Simulation summary

## Ta2Ti in P-3m1
SevenNet-0 (machine-learned potential) results
volume of the conventional unit cell (3 atoms): 53.85 Å³

## Cu2LaPt3 in Cmmm
HSEsol results
cell volume (12 atoms): 203.8 Å³
volume per atom: 16.99 Å³